Calculated properties

- monoclinic Ni$_{4}$Sc$_{3}$As$_{4}$ (Pm): r2SCAN meta-GGA cell volume V 176.0 Å³, number of atoms in the cell 11
- Ca2PdGa7 (P-4m2): DFT (PBEsol) volume of the unit cell (10 atoms) 189.6 Å³
- monoclinic NbNaOCl$_{4}$ (C2): r2SCAN+D3(BJ) unit-cell volume 318.9 Å³, number of formula units Z 2, volume per atom 22.78 Å³
- orthorhombic Au$_{6}$Pd$_{5}$Hf (Immm): r2SCAN meta-GGA volume of the unit cell (Z = 2) 396.0 Å³
- orthorhombic AlGa$_{2}$Mn$_{3}$ (Cmmm): r2SCAN meta-GGA unit-cell volume 168.4 Å³, number of formula units Z 2
- cubic AlAg$_{2}$Sc (Fm$\bar{3}$m): DFT (PBE) unit cell volume 288.8 Å³, number of formula units Z 4
- C (Fd-3m): r2SCAN meta-GGA unit cell volume 45.24 Å³, number of atoms in the cell 8
- tetragonal TiZr$_{2}$HfO$_{8}$ (I$\bar{4}$): DFT (PBEsol) unit cell volume (24 atoms) 260.6 Å³
- tetragonal SnPbTe$_{2}$ (P4/mmm): r2SCAN meta-GGA unit cell volume 134.6 Å³, number of formula units Z 1, volume per atom 33.66 Å³
- trigonal Lu$_{2}$Rb$_{3}$Br$_{9}$ (P$\bar{3}$m1): r2SCAN+rVV10 volume of the unit cell (Z = 1) 475.4 Å³, volume per atom 33.96 Å³
- trigonal In$_{4}$N$_{3}$As (P3m1): DFT (PBEsol) volume of the conventional unit cell 144.5 Å³, number of formula units Z 1
- MoWRu2Co4 (Amm2): MACE-MPA-0 (machine-learned potential) unit cell volume 201.0 Å³, number of atoms in the cell 16
- monoclinic AgYS$_{2}$ (C2): DFT (PBEsol) volume of the unit cell (Z = 2) 169.9 Å³, volume per atom 21.23 Å³
- rhombohedral NiVLu$_{2}$O$_{6}$ (R$\bar{3}$): r2SCAN meta-GGA cell volume (hexagonal axes, 30 atoms) 328.5 Å³
- Pd3Pt3Cu2 (Immm): PET-OMat-S (machine-learned potential) unit cell volume (16 atoms) 232.7 Å³, volume per atom 14.54 Å³
- La2InTe (Cmcm): HSE06 hybrid DFT volume of the unit cell 535.7 Å³, number of formula units Z 4, volume per atom 33.48 Å³
- tetragonal CaGe$_{2}$Ir$_{2}$ (I4/mmm): rSCAN unit cell volume 185.8 Å³, number of formula units Z 2
- Co2HfSi2 (Fmmm): HISS volume of the conventional unit cell (Z = 4) 255.5 Å³, volume per atom 12.78 Å³
- monoclinic Mg$_{6}$O$_{5}$Se (C2/m): MACE-MPA-0 (machine-learned potential) unit cell volume 274.6 Å³, number of formula units Z 2, volume per atom 11.44 Å³
- tetragonal Ni$_{2}$LaGe$_{2}$ (I4/mmm): DFT (PBEsol) volume of the unit cell (10 atoms) 168.8 Å³
- hexagonal TiMg$_{3}$ScSb$_{4}$ (P6$_{3}$/mmc): r2SCAN+rVV10 unit cell volume (Z = 2) 427.0 Å³
- trigonal Ti$_{5}$WC$_{4}$Si$_{2}$ (P3m1): r2SCAN meta-GGA unit cell volume (12 atoms) 143.1 Å³
- orthorhombic Co$_{2}$Sc$_{7}$Se$_{2}$ (Imm2): DFT (PBEsol) unit cell volume 412.8 Å³, number of atoms in the cell 22
- cubic PtCo$_{4}$W (F$\bar{4}$3m): EAM (force field) cell volume V 301.6 Å³, number of formula units Z 4, volume per atom 12.57 Å³
- BaCuSn3 (I4mm): TM unit cell volume 258.3 Å³, number of formula units Z 2, volume per atom 25.83 Å³
- tetragonal GeBiSbSe$_{4}$ (I$\bar{4}$m2): r2SCAN meta-GGA unit cell volume (14 atoms) 377.9 Å³
- tetragonal thallium tetrafluoroaluminate (P4/mmm): PET-OMAD-S (machine-learned potential) cell volume V (6 atoms) 84.56 Å³
- tetragonal Sn$_{4}$Se$_{5}$ (I4/m): r2SCAN meta-GGA unit cell volume 495.9 Å³, number of formula units Z 2
- tetragonal Ru$_{3}$CoSc$_{4}$C$_{8}$ (I$\bar{4}$2m): r2SCAN meta-GGA unit cell volume 359.2 Å³, number of formula units Z 2
- monoclinic Zn$_{3}$Sr$_{2}$BaO$_{6}$ (C2): BEEF-vdW unit-cell volume 397.7 Å³, number of formula units Z 2
- RbV2S2O (P4/mmm): r2SCAN+D3(BJ)-ATM cell volume 111.0 Å³, number of atoms in the cell 6
- hexagonal CdBaOPo (P6$_{3}$mc): PET-MAD-S 1.6 (machine-learned potential) volume of the conventional unit cell (Z = 2) 232.3 Å³